With r²SCAN+D3(BJ), we obtain for LiCa<sub>2</sub>BiO (space group P4/mmm) a volume of the unit cell (Z = 1) of 100.7 Å³ and a volume per atom of 20.13 Å³.
Calculations on LuMoO<sub>4</sub> (space group C2/c) with GGA-PBEsol yield a cell volume V (Z = 4) of 277.7 Å³.
Calculations on MDH (Mg(OH)<sub>2</sub>) (space group Fdd2) with rVV10 yield a volume of the unit cell of 303.2 Å³ and a number of formula units Z of 8.
Calculations on Cd<sub>2</sub>TiO<sub>4</sub> (space group Pbam) with GGA-PBE yield a cell volume V (Z = 2) of 172.7 Å³.
Calculations on Y2CF2 (space group R-3m) with r²SCAN+rVV10 yield a volume of the unit cell (hexagonal axes, 15 atoms) of 235.1 Å³.
Calculations on Ni<sub>2</sub>TaSi (space group P2<sub>1</sub>) with r²SCAN yield a cell volume V of 589.4 Å³ and a number of atoms in the cell of 48.
Calculations on Sn<sub>5</sub>Ge<sub>4</sub>Si (space group I-4) with GFN1-xTB (tight binding) yield a unit cell volume of 562.6 Å³ and a number of formula units Z of 2.
Calculations on In<sub>2</sub>Ga<sub>5</sub>Sb<sub>7</sub> (space group R3m) with PET-OMAD-S (machine-learned potential) yield a unit cell volume (hexagonal axes) of 1269 Å³ and a number of formula units Z of 3.
With GGA-PBE, we obtain for Li8VO6 (space group R-3) a unit-cell volume (hexagonal axes) of 381.0 Å³ and a number of atoms in the cell of 45.
Calculations on TiNiCuAl (space group F-43m) with optB86b-vdW yield a cell volume (16 atoms) of 207.8 Å³ and a volume per atom of 12.98 Å³.
With r²SCAN+U, we obtain for CaLaCe2Al3SiO12 (space group C2/c) a volume of the unit cell (80 atoms) of 835.2 Å³.
With r²SCAN, we obtain for Ca3Pt2In (space group Fd-3m) a conventional cell volume (96 atoms) of 2290 Å³.